First-principles data

r2SCAN run on kotulskite (PdTe) (P6_3/mmc) finished: cell volume V = 86.92 Å³, number of formula units Z = 2
PBEsol run on monoclinic Al2O3 (C2/m) finished: cell volume V (Z = 6) = 272.2 Å³
SevenNet-0 (machine-learned potential) run on trigonal In2Mg7 (P-31m) finished: cell volume V = 210.5 Å³, number of atoms in the cell = 9
r2SCAN run on monoclinic Pd5Co3 (P2/m) (remark: not the ground state) finished: cell volume V = 111.8 Å³, number of formula units Z = 1
PET-OMat-S (machine-learned potential) run on monoclinic Al5Cu2Ni2Rh (Cm) finished: cell volume V (20 atoms) = 276.5 Å³, volume per atom = 13.82 Å³
r2SCAN run on tetragonal TaKP2 (I-42d) finished: cell volume V (16 atoms) = 494.2 Å³
r²SCAN+rVV10 run on monoclinic Pb2Zn2SbP3 (C2) finished: cell volume V (16 atoms) = 409.3 Å³
PBEsol run on tetragonal Au4GeO4 (P4_2/n) finished: cell volume V (18 atoms) = 282.1 Å³, volume per atom = 15.67 Å³
r2SCAN run on rhombohedral Sn2PbSrO6 (R3) finished: cell volume V (hexagonal axes, Z = 3) = 454.1 Å³
r²SCAN+SOC run on trigonal InZnCsF6 (P312) finished: cell volume V (9 atoms) = 172.7 Å³
r2SCAN run on trigonal AlGa3N3As (P3m1) finished: cell volume V (8 atoms) = 108.3 Å³, volume per atom = 13.54 Å³
r2SCAN run on monoclinic Si2Se (P2/c) finished: cell volume V = 137.5 Å³, number of formula units Z = 2
MACE-MPA-0 (machine-learned potential) run on tetragonal InCa2 (I4/mmm) finished: cell volume V = 198.9 Å³, number of formula units Z = 2
MACE-MPA-0+D3(BJ) (machine-learned potential) run on orthorhombic ZnMg2CdO4 (Amm2) finished: cell volume V = 218.2 Å³, number of formula units Z = 2
BLYP run on δ-Ni3Nb finished: cell volume V (Z = 2) = 103.6 Å³
HSE06+D3(BJ) run on triclinic C14H16Ag2N6O8 (P-1) finished: cell volume V = 466.6 Å³, number of formula units Z = 1
PBEsol run on rhombohedral Sn2GaCuO6 (R3) finished: cell volume V (hexagonal axes) = 340.2 Å³, number of atoms in the cell = 30, volume per atom = 11.34 Å³
vdW-DF2 run on tetragonal MnPb2O4 (P-42_1c) finished: cell volume V (56 atoms) = 941.9 Å³
optB88-vdW run on hexagonal Sn2NaRbP2 (P-6m2) finished: cell volume V = 173.4 Å³, number of formula units Z = 1
PBE run on tetragonal HfSiC2 (P-4m2) finished: cell volume V (Z = 1) = 52.25 Å³
r2SCAN run on tetragonal GaTi8C4 (I4/m) finished: cell volume V (Z = 2) = 347.2 Å³
r2SCAN run on Z phase (NbCrN) finished: cell volume V = 67.86 Å³, number of atoms in the cell = 6, volume per atom = 11.31 Å³
PBEsol run on monoclinic Ga2MgSe3Te (C2) finished: cell volume V (Z = 4) = 744.2 Å³, volume per atom = 26.58 Å³
vdW-DF-C09 run on BaSnP2O8 (C2/m) finished: cell volume V = 327.7 Å³, number of formula units Z = 2